## orthorhombic Ba(H2PO4)2
r²SCAN shifted to the HSE06 gap results
static index of refraction (electronic only): 1.57
ε∞: 2.48
index of refraction at 589 nm: 1.58
zero-frequency electronic birefringence Δn(0): 0.057
birefringence at 589 nm: 0.059
constringence: 83

## Fr5HBr4 [I4/mmm]
r²SCAN+rVV10 shifted to the HSE06 gap results
static index of refraction (electronic only): 1.67
ε∞: 2.78
index of refraction at 589 nm: 1.70
zero-frequency electronic birefringence Δn(0): 0.002
birefringence at 589 nm: 0.006
constringence: 25

## Ba2PbSi2O6(SO4) [Pnma]
r²SCAN shifted to the HSE06 gap results
static index of refraction (electronic only): 1.73
ε∞: 3.00
index of refraction at 589 nm: 1.76
zero-frequency electronic birefringence Δn(0): 0.019
birefringence at 589 nm: 0.020
constringence: 47

## Na2PbUO6 [R3]
r²SCAN shifted to the HSE06 gap results
static index of refraction (electronic only): 2.14
ε∞: 4.59
index of refraction at 589 nm: 2.25
zero-frequency electronic birefringence Δn(0): 0.008
birefringence at 589 nm: 0.011
constringence: 14

## CoMnO4 [Pmc2_1]
r²SCAN+U+rVV10 shifted to the HSE06 gap results
static index of refraction (electronic only): 2.67
ε∞: 7.12
index of refraction at 589 nm: 2.92
zero-frequency electronic birefringence Δn(0): 0.582
birefringence at 589 nm: 0.696
energy at which direct absorption first reaches 1 per micrometre: 2.79 eV

## Cs2NaNpCl6 [I4/m]
r²SCAN+rVV10 shifted to the HSE06 gap results
static index of refraction (electronic only): 1.65
ε∞: 2.73
index of refraction at 589 nm: 1.67
zero-frequency electronic birefringence Δn(0): 0.020
birefringence at 589 nm: 0.025
constringence: 45

## RbNpSnTe3 [P2_1/m]
r²SCAN+rVV10 shifted to the HSE06 gap results
static index of refraction (electronic only): 2.84
ε∞: 8.06
index of refraction at 589 nm: 3.54
zero-frequency electronic birefringence Δn(0): 0.619
birefringence at 589 nm: 1.426
energy at which direct absorption first reaches 1 per micrometre: 1.61 eV

## NaMg2TiF8 [Cmmm]
r²SCAN+U shifted to the HSE06 gap results
static index of refraction (electronic only): 1.42
ε∞: 2.03
index of refraction at 589 nm: 1.43
zero-frequency electronic birefringence Δn(0): 0.029
birefringence at 589 nm: 0.030
constringence: 83

## Pb2SeI2 [R-3m]
r²SCAN shifted to the HSE06 gap + spin-orbit coupling results
static index of refraction (electronic only): 3.15
ε∞: 9.94
index of refraction at 589 nm: 4.19
zero-frequency electronic birefringence Δn(0): 0.141
birefringence at 589 nm: 0.338
energy at which direct absorption first reaches 1 per micrometre: 1.27 eV

## C6H11NO2 [P-1]
r²SCAN+rVV10 shifted to the HSE06 gap results
static index of refraction (electronic only): 1.62
ε∞: 2.61
index of refraction at 589 nm: 1.63
zero-frequency electronic birefringence Δn(0): 0.103
birefringence at 589 nm: 0.109
constringence: 68

## CaLaCuTeSe2 [Cmcm]
r²SCAN+rVV10 shifted to the HSE06 gap results
static index of refraction (electronic only): 2.66
ε∞: 7.10
index of refraction at 589 nm: 2.99
zero-frequency electronic birefringence Δn(0): 0.064
birefringence at 589 nm: 0.041
energy at which direct absorption first reaches 1 per micrometre: 2.31 eV

## Cu(H3PO4)2(H2PO4)2 [P-1]
r²SCAN+rVV10 shifted to the HSE06 gap results
static index of refraction (electronic only): 1.55
ε∞: 2.40
index of refraction at 589 nm: 1.56
zero-frequency electronic birefringence Δn(0): 0.055
birefringence at 589 nm: 0.058
constringence: 81

## AuSeO3 [P-1]
r²SCAN+rVV10 shifted to the HSE06 gap results
static index of refraction (electronic only): 2.21
ε∞: 4.90
index of refraction at 589 nm: 2.37
zero-frequency electronic birefringence Δn(0): 0.350
birefringence at 589 nm: 0.538
energy at which direct absorption first reaches 1 per micrometre: 2.47 eV

## Y2Tc2O7 [Fd-3m]
r²SCAN shifted to the HSE06 gap results
static index of refraction (electronic only): 2.27
ε∞: 5.16
index of refraction at 589 nm: 2.37
constringence: 14
energy at which direct absorption first reaches 1 per micrometre: 3.06 eV
calculated absorption onset relative to the band gap: 0.17 eV

## Cu2In2Te3S [C2]
r²SCAN+rVV10 shifted to the HSE06 gap results
static index of refraction (electronic only): 3.15
ε∞: 9.93
index of refraction at 589 nm: 3.86
zero-frequency electronic birefringence Δn(0): 0.132
birefringence at 589 nm: 0.170
energy at which direct absorption first reaches 1 per micrometre: 1.03 eV

## NpBr4F [I4/m]
r²SCAN+rVV10 shifted to the HSE06 gap results
static index of refraction (electronic only): 2.16
ε∞: 4.68
index of refraction at 589 nm: 2.63
zero-frequency electronic birefringence Δn(0): 0.596
birefringence at 589 nm: 1.249
energy at which direct absorption first reaches 1 per micrometre: 1.83 eV

## Cs2SnOS2 [C2/m]
r²SCAN+rVV10 shifted to the HSE06 gap results
static index of refraction (electronic only): 1.88
ε∞: 3.52
index of refraction at 589 nm: 1.94
zero-frequency electronic birefringence Δn(0): 0.214
birefringence at 589 nm: 0.252
constringence: 20

## Ca2ScGaSe5 [Cmc2_1]
r²SCAN shifted to the HSE06 gap results
static index of refraction (electronic only): 2.57
ε∞: 6.63
index of refraction at 589 nm: 2.80
zero-frequency electronic birefringence Δn(0): 0.065
birefringence at 589 nm: 0.114
energy at which direct absorption first reaches 1 per micrometre: 2.45 eV

## TiAuGa [F-43m]
r²SCAN shifted to the HSE06 gap results
static index of refraction (electronic only): 4.61
ε∞: 21.2
index of refraction at 589 nm: 5.41
energy at which direct absorption first reaches 1 per micrometre: 1.38 eV
calculated absorption onset relative to the band gap: 0.41 eV
energy at which direct absorption first reaches 10 per micrometre: 1.64 eV

## CsRbK2I4 [P2/m]
r²SCAN shifted to the HSE06 gap + spin-orbit coupling results
static index of refraction (electronic only): 1.71
ε∞: 2.94
index of refraction at 589 nm: 1.75
zero-frequency electronic birefringence Δn(0): 0.003
birefringence at 589 nm: 0.004
constringence: 26

## K6EuBr8 [Fm-3m]
r²SCAN+rVV10 shifted to the HSE06 gap results
static index of refraction (electronic only): 1.57
ε∞: 2.47
index of refraction at 589 nm: 1.59
constringence: 40
energy at which direct absorption first reaches 1 per micrometre: 3.94 eV
calculated absorption onset relative to the band gap: 0.75 eV

## Sn2SiSe4 [Cm]
r²SCAN+rVV10 shifted to the HSE06 gap results
static index of refraction (electronic only): 3.23
ε∞: 10.4
index of refraction at 589 nm: 3.93
zero-frequency electronic birefringence Δn(0): 0.917
birefringence at 589 nm: 1.679
energy at which direct absorption first reaches 1 per micrometre: 1.39 eV

## CeTh2N4 [Pbam]
r²SCAN shifted to the HSE06 gap results
static index of refraction (electronic only): 2.86
ε∞: 8.17
index of refraction at 589 nm: 3.13
zero-frequency electronic birefringence Δn(0): 0.086
birefringence at 589 nm: 0.121
energy at which direct absorption first reaches 1 per micrometre: 2.54 eV

## Rb2CaCu2Cl6 [C2/m]
r²SCAN+rVV10 shifted to the HSE06 gap results
static index of refraction (electronic only): 1.70
ε∞: 2.90
index of refraction at 589 nm: 1.73
zero-frequency electronic birefringence Δn(0): 0.031
birefringence at 589 nm: 0.030
constringence: 34

## InV(BF4)F2 [P1]
r²SCAN+U+rVV10 shifted to the HSE06 gap results
static index of refraction (electronic only): 1.58
ε∞: 2.49
index of refraction at 589 nm: 1.61
zero-frequency electronic birefringence Δn(0): 0.019
birefringence at 589 nm: 0.027
constringence: 25

## NaZnAsSe3 [P21/m]
r²SCAN+rVV10 shifted to the HSE06 gap results
static index of refraction (electronic only): 3.02
ε∞: 9.15
index of refraction at 589 nm: 3.84
zero-frequency electronic birefringence Δn(0): 0.658
birefringence at 589 nm: 1.560
energy at which direct absorption first reaches 1 per micrometre: 2.01 eV

## Ho3PON4 [I4/mcm]
r²SCAN shifted to the HSE06 gap results
static index of refraction (electronic only): 2.41
ε∞: 5.79
index of refraction at 589 nm: 2.49
zero-frequency electronic birefringence Δn(0): 0.012
birefringence at 589 nm: 0.021
constringence: 23

## La2NBr2F [Ibam]
r²SCAN shifted to the HSE06 gap results
static index of refraction (electronic only): 2.12
ε∞: 4.49
index of refraction at 589 nm: 2.18
zero-frequency electronic birefringence Δn(0): 0.060
birefringence at 589 nm: 0.070
constringence: 25

## PtSnSe [Pca2_1]
r²SCAN shifted to the HSE06 gap results
static index of refraction (electronic only): 4.37
ε∞: 19.1
index of refraction at 589 nm: 4.90
zero-frequency electronic birefringence Δn(0): 0.058
birefringence at 589 nm: 0.240
energy at which direct absorption first reaches 1 per micrometre: 1.25 eV

## BaInBrCl2 [P2_1/m]
r²SCAN+rVV10 shifted to the HSE06 gap results
static index of refraction (electronic only): 1.95
ε∞: 3.81
index of refraction at 589 nm: 2.03
zero-frequency electronic birefringence Δn(0): 0.030
birefringence at 589 nm: 0.040
constringence: 17

## Ca2PbBr6 [C2/m]
r²SCAN shifted to the HSE06 gap + spin-orbit coupling results
static index of refraction (electronic only): 1.95
ε∞: 3.79
index of refraction at 589 nm: 2.02
zero-frequency electronic birefringence Δn(0): 0.076
birefringence at 589 nm: 0.087
constringence: 17

## Ba8CaB6N12 [Pm-3m]
r²SCAN shifted to the HSE06 gap results
static index of refraction (electronic only): 2.04
ε∞: 4.14
index of refraction at 589 nm: 2.11
constringence: 19
energy at which direct absorption first reaches 1 per micrometre: 3.71 eV
calculated absorption onset relative to the band gap: 0.45 eV